First-principles data

SrZr2O5 (P63) by DFT (r2SCAN) => calculated Eg (direct) 3.69 eV